Simulation summary

Formula; Symmetry; Theory; Density of states N(E) averaged over approximately EF ± 0.4 eV [states/eV per atom]; Maximum phonon frequency at Γ (simulation cell) [cm^-1]
LuY3O; Pm-3m; DFT-PBEsol; 1.045; 301.1